First-principles data

crystal & symmetry & functional & remark & result & measured \\
\hline
orthorhombic Ti$_{2}$PbSrO$_{6}$ & Amm2, orthorhombic & r²SCAN shifted to the HSE06 gap & - & n(0) 2.32; electronic part of the relative permittivity (ε$_{el}$) 5.36; real part of the complex refractive index at 589 nm 2.40; long-wavelength birefringence 0.022; birefringence Δn at 589 nm 0.037; Abbe value 20 & Pb0.5Sr0.5TiO3 (alloy): refractive index 2.27 (film, at 532 nm) \\
rhombohedral AuCu$_{3}$S$_{2}$ & R$\bar{3}$m, rhombohedral & r²SCAN shifted to the HSE06 gap & - & n(0) 2.53; electronic part of the relative permittivity (ε$_{el}$) 6.38; real part of the complex refractive index at 589 nm 2.75; long-wavelength birefringence 0.113; birefringence Δn at 589 nm 0.131; direct absorption onset at α = 1 μm⁻¹ 2.67 eV & - \\
RbLiBaCl4 & P21/m & r²SCAN+rVV10 shifted to the HSE06 gap & - & n(0) 1.68; electronic part of the relative permittivity (ε$_{el}$) 2.82; real part of the complex refractive index at 589 nm 1.70; long-wavelength birefringence 0.024; birefringence Δn at 589 nm 0.025; Abbe value 48 & - \\
monoclinic TiInCu$_{3}$Se$_{4}$ & P2$_{1}$/m, monoclinic & r²SCAN shifted to the HSE06 gap & - & n(0) 2.91; electronic part of the relative permittivity (ε$_{el}$) 8.45; real part of the complex refractive index at 589 nm 3.49; long-wavelength birefringence 0.258; birefringence Δn at 589 nm 0.377; direct absorption onset at α = 1 μm⁻¹ 2.23 eV & - \\
C7H15NO3 & P21 & r²SCAN+rVV10 shifted to the HSE06 gap & - & n(0) 1.58; electronic part of the relative permittivity (ε$_{el}$) 2.50; real part of the complex refractive index at 589 nm 1.59; long-wavelength birefringence 0.045; birefringence Δn at 589 nm 0.048; Abbe value 70 & - \\
monoclinic V$_{2}$AgLiO$_{4}$F$_{4}$ & P2/c, monoclinic & r²SCAN shifted to the HSE06 gap & - & n(0) 2.16; electronic part of the relative permittivity (ε$_{el}$) 4.66; real part of the complex refractive index at 589 nm 2.30; long-wavelength birefringence 0.165; birefringence Δn at 589 nm 0.226; Abbe value 9.0 & - \\
cubic BiHgMgLi & F$\bar{4}$3m, cubic & r²SCAN shifted to the HSE06 gap & The value of refractive_index_at_long_wavelengths lies beyond what a crystal can have, so it's doubtful & n(0) 9.74; electronic part of the relative permittivity (ε$_{el}$) 94.9; real part of the complex refractive index at 589 nm 1.94; direct absorption onset at α = 1 μm⁻¹ 0.17 eV; theoretical E$_{onset}$ − E$_{g}$ 0.04 eV; direct absorption onset at α = 10 μm⁻¹ 0.48 eV & - \\
Rb$_{2}$CuScCl$_{6}$ & Fm-3m & r²SCAN+rVV10 shifted to the HSE06 gap & - & n(0) 1.83; electronic part of the relative permittivity (ε$_{el}$) 3.36; real part of the complex refractive index at 589 nm 1.88; Abbe value 23; direct absorption onset at α = 1 μm⁻¹ 3.76 eV; theoretical E$_{onset}$ − E$_{g}$ 0.05 eV & - \\